formula  symmetry  theory  least direct gap by QSGW [eV]
cubic RhAsSe  P2_13  QSGW  1.94